Computed values

Calculations on Mg2CoRhAs2 (Ibam) with r2SCAN meta-GGA yield a relative change in magnetic moment per unit volumetric strain, (dM/M)/(dV/V) of 1.52 and a bulk modulus of 100 GPa.
Calculations on Ni6ZnSb (P-6m2) with r2SCAN meta-GGA yield a relative change in magnetic moment per unit volumetric strain, (dM/M)/(dV/V) of 4.52 and a bulk modulus of 186 GPa.
With r2SCAN meta-GGA, we obtain for Fe$_{2}$MnSn (I4mm) a relative change in magnetic moment per unit volumetric strain, (dM/M)/(dV/V) of 0.73 and a bulk modulus of 112 GPa.
Calculations on La$_{5}$Sn$_{3}$ (I4/mcm) with r2SCAN meta-GGA yield a relative change in magnetic moment per unit volumetric strain, (dM/M)/(dV/V) of 1.28 and a bulk modulus of 43.5 GPa.
Calculations on Sc$_{9}$MgZr$_{2}$ (P4/mmm) with r2SCAN meta-GGA yield a relative change in magnetic moment per unit volumetric strain, (dM/M)/(dV/V) of 1.80 and a bulk modulus of 57.0 GPa.
With r2SCAN meta-GGA, we obtain for Cu$_{3}$GaCr$_{8}$Se$_{16}$ (R3m) a relative change in magnetic moment per unit volumetric strain, (dM/M)/(dV/V) of 0.56 and a bulk modulus of 79.5 GPa.
Calculations on La$_{5}$In$_{3}$Br (P6$_{3}$/mcm) with r2SCAN meta-GGA yield a relative change in magnetic moment per unit volumetric strain, (dM/M)/(dV/V) of -1.04 and a bulk modulus of 44.1 GPa.
With r2SCAN meta-GGA, we obtain for FeNi$_{4}$ (I4/m) a relative change in magnetic moment per unit volumetric strain, (dM/M)/(dV/V) of 0.62 and a bulk modulus of 209 GPa.
With r2SCAN+U, we obtain for BiMnIrO$_{6}$ (P4$_{2}$nm) a relative change in magnetic moment per unit volumetric strain, (dM/M)/(dV/V) of 1.09 and a bulk modulus of 150 GPa.
Calculations on Nb2CoZn3 (P63/mmc) with r2SCAN meta-GGA yield a relative change in magnetic moment per unit volumetric strain, (dM/M)/(dV/V) of 1.04 and a bulk modulus of 163 GPa.
With r2SCAN meta-GGA, we obtain for EuIrP (P2$_{1}$3) a relative change in magnetic moment per unit volumetric strain, (dM/M)/(dV/V) of 0.07 and a bulk modulus of 117 GPa.
Calculations on MgZr$_{4}$Co$_{2}$In$_{4}$ (P2/m) with r2SCAN meta-GGA yield a relative change in magnetic moment per unit volumetric strain, (dM/M)/(dV/V) of 1.82 and a bulk modulus of 89.5 GPa.
Calculations on La$_{2}$RuPt$_{3}$P$_{4}$ (P$\bar{4}$m2) with r2SCAN meta-GGA yield a relative change in magnetic moment per unit volumetric strain, (dM/M)/(dV/V) of 4.77 and a bulk modulus of 153 GPa.
Calculations on CuCr$_{4}$S$_{8}$ (F$\bar{4}$3m) with r2SCAN meta-GGA yield a relative change in magnetic moment per unit volumetric strain, (dM/M)/(dV/V) of 0.72 and a bulk modulus of 69.7 GPa.
With r2SCAN meta-GGA, we obtain for MnRh2Cu (P4/mmm) a relative change in magnetic moment per unit volumetric strain, (dM/M)/(dV/V) of 0.83 and a bulk modulus of 189 GPa.
Calculations on Ni2Rh5 (I4/mmm) with r2SCAN meta-GGA yield a relative change in magnetic moment per unit volumetric strain, (dM/M)/(dV/V) of 2.52 and a bulk modulus of 249 GPa.